Computed values

HgZnSe2 (space group Pmn21) | r2SCAN+rVV10 and r2SCAN | elastic constant (C44) 16.0 GPa | elastic constant (C55) 15.4 GPa | elastic constant (C66) 17.8 GPa
Ca6Si2O (space group No. 225), electrons | HSE06 + spin-orbit coupling | Seebeck coefficient at 900 K (doping 1e+18 per cm³) -353 μV/K | Seebeck coefficient at 900 K (doping 1e+19 per cm³) -321 μV/K | Seebeck coefficient at 900 K (doping 1e+20 per cm³) -156 μV/K | Seebeck coefficient at 900 K (doping 1e+21 per cm³) -87 μV/K